{"formula": "ScPtGe", "sg": "P63mc", "xc": "DFT-r2SCAN", "field gradient Vzz (Sc) [×10²¹ V/m²]": 0.97, "field gradient's asymmetry (Sc)": 0.00, "quadrupole coupling size (Sc) [MHz]": 5.18, "highest NQR line (Sc) [MHz]": 1.11, "field gradient Vzz (Ge) [×10²¹ V/m²]": 9.10, "field gradient's asymmetry (Ge)": 0.00}